DFT results

AlSb (aluminium antimonide) (No. 216) / r2SCAN+rVV10 / cell volume V (8 atoms): 233.7 Å³
Cd2Ge2P3As (No. 5) / HSE06 / volume of the unit cell (16 atoms): 370.1 Å³ / volume per atom: 23.13 Å³
InAl2N3 (No. 156) / PET-OMAD-S+D3(BJ) (machine-learned potential) / volume of the unit cell (Z = 1): 71.16 Å³
LaCu2O4 (No. 15) / r2SCAN+U / unit cell volume: 337.7 Å³ / number of atoms in the cell: 28 / volume per atom: 12.06 Å³
InMoN2 (No. 25) / PET-MAD-S 1.6 (machine-learned potential) (remark: doubtful: it relaxed to a cell whose proportions differ from the given one's by over 8%) / unit cell volume (4 atoms): 52.56 Å³
SrMn2SiGe (No. 63) / HSE06 / cell volume (Z = 4): 418.3 Å³
YSc2AlN4 (R3m) / PBE / volume of the unit cell (hexagonal axes, 24 atoms): 276.8 Å³ / volume per atom: 11.54 Å³
Ba2Mg3GaSn4 (No. 115) / r²SCAN / unit cell volume: 288.1 Å³ / number of atoms in the cell: 10
AgCuScAlS4 (No. 82) / r2SCAN+D3(BJ) / unit cell volume: 329.7 Å³ / number of formula units Z: 2 / volume per atom: 20.61 Å³
Hf2TiSnS4Se4 (No. 8) / LDA / volume of the conventional unit cell (Z = 2): 527.8 Å³
Ba2SrTi3O9 (No. 35) / r²SCAN / volume of the conventional unit cell: 378.3 Å³ / number of atoms in the cell: 30 / volume per atom: 12.61 Å³
Fe3CoPtNi (No. 38) / MACE-MPA-0 (machine-learned potential) / unit-cell volume (12 atoms): 149.0 Å³